compound & space group & case & method & result \\
\hline
CuIrF₆ & P1̄ & at 300 K & r2SCAN & lattice thermal conductivity 5.3 W/(m K); isotopically pure lattice thermal conductivity 5.3 W/(m K); lattice thermal conductivity in 100 nm grains 4.1 W/(m K); lattice thermal diffusivity 1.9 mm²/s; isochoric heat capacity 2.82 MJ/(m³ K); heat capacity weighted anharmonic linewidth percent of frequency 3.1 \\
LaNiIO6 & P312 & at 600 K & r2SCAN & lattice thermal conductivity (a) 3.2 W/(m K); lattice thermal conductivity (b) 3.2 W/(m K); lattice thermal conductivity (c) 3.1 W/(m K) \\
delafossite AgCrO₂ & R3̄m & at 300 K & r2SCAN+U & lattice thermal conductivity (a) 57 W/(m K); lattice thermal conductivity (b) 57 W/(m K); lattice thermal conductivity (c) 42 W/(m K) \\
Ba₃BiO₃Cl₃ & Pnma & at 300 K & r2SCAN+rVV10 & lattice thermal conductivity (a) 1.1 W/(m K); lattice thermal conductivity (b) 1.2 W/(m K); lattice thermal conductivity (c) 0.53 W/(m K) \\